r²SCAN run on Sr2Co3RuGe4 (P-4m2), recoil-free γ-ray resonance absorption by ruthenium-99 finished: isomer shift at Ru nuclei with respect to a metallic Ru absorber = -0.38 mm/s, Ru quadrupole coupling constant = 0.25 mm/s, principal EFG component Vzz at the Ru site = 3.19 ×10²¹ V/m², ηQ(Ru) = 0.07
r²SCAN run on MnNiRuSn (F-43m), 99Ru Mössbauer spectrum finished: isomer shift at Ru nuclei with respect to a metallic Ru absorber = -0.51 mm/s, Ru quadrupole coupling constant = 0.00 mm/s
r²SCAN run on CaRuRhSi2 (I-4m2), recoil-free γ-ray resonance absorption by ruthenium-99 finished: isomer shift at Ru nuclei with respect to a metallic Ru absorber = -0.33 mm/s, Ru quadrupole coupling constant = 0.29 mm/s, principal EFG component Vzz at the Ru site = 3.71 ×10²¹ V/m², ηQ(Ru) = 0.00
r²SCAN run on Ni2RuZn (P4/mmm), recoil-free γ-ray resonance absorption by ruthenium-99 finished: isomer shift at Ru nuclei with respect to a metallic Ru absorber = 0.00 mm/s, Ru quadrupole coupling constant = -0.05 mm/s, principal EFG component Vzz at the Ru site = -0.68 ×10²¹ V/m², ηQ(Ru) = 0.00
r²SCAN run on LiBa3Ru2O9 (Cmcm), recoil-free γ-ray resonance absorption by ruthenium-99 finished: isomer shift at Ru nuclei with respect to a metallic Ru absorber = 0.18 mm/s, Ru quadrupole coupling constant = -0.49 mm/s, principal EFG component Vzz at the Ru site = -6.33 ×10²¹ V/m², ηQ(Ru) = 0.33
r²SCAN run on Zr2RuAg (P4/mmm), recoil-free γ-ray resonance absorption by ruthenium-99 finished: isomer shift at Ru nuclei with respect to a metallic Ru absorber = 0.04 mm/s, Ru quadrupole coupling constant = -0.05 mm/s, principal EFG component Vzz at the Ru site = -0.61 ×10²¹ V/m², ηQ(Ru) = 0.00
r²SCAN run on Sc2Ru3Cu (R-3m), recoil-free γ-ray resonance absorption by ruthenium-99 finished: isomer shift at Ru nuclei with respect to a metallic Ru absorber = 0.16 mm/s, Ru quadrupole coupling constant = 0.29 mm/s, principal EFG component Vzz at the Ru site = 3.72 ×10²¹ V/m², ηQ(Ru) = 0.50
r²SCAN run on BaRuRhP2 (I-4m2), recoil-free γ-ray resonance absorption by ruthenium-99 finished: isomer shift at Ru nuclei with respect to a metallic Ru absorber = -0.38 mm/s, Ru quadrupole coupling constant = 0.11 mm/s, principal EFG component Vzz at the Ru site = 1.41 ×10²¹ V/m², ηQ(Ru) = 0.00
r²SCAN+rVV10 run on Ca2LaRu (Cmcm), recoil-free γ-ray resonance absorption by ruthenium-99 finished: isomer shift at Ru nuclei with respect to a metallic Ru absorber = 0.00 mm/s, Ru quadrupole coupling constant = -0.69 mm/s, principal EFG component Vzz at the Ru site = -8.87 ×10²¹ V/m², ηQ(Ru) = 0.73
r²SCAN run on RbKRuO4 (P21/m), 99Ru Mössbauer spectrum finished: isomer shift at Ru nuclei with respect to a metallic Ru absorber = 0.46 mm/s, Ru quadrupole coupling constant = -0.11 mm/s, principal EFG component Vzz at the Ru site = -1.40 ×10²¹ V/m², ηQ(Ru) = 0.57
r²SCAN run on Nb3RuPt2 (Pmma), recoil-free γ-ray resonance absorption by ruthenium-99 finished: isomer shift at Ru nuclei with respect to a metallic Ru absorber = 0.08 mm/s, Ru quadrupole coupling constant = -0.48 mm/s, principal EFG component Vzz at the Ru site = -6.14 ×10²¹ V/m², ηQ(Ru) = 0.25
r²SCAN run on Ca2EuRuO6 (Pc), recoil-free γ-ray resonance absorption by ruthenium-99 finished: isomer shift at Ru nuclei with respect to a metallic Ru absorber = 0.10 mm/s, Ru quadrupole coupling constant = -0.15 mm/s, principal EFG component Vzz at the Ru site = -1.89 ×10²¹ V/m², ηQ(Ru) = 0.75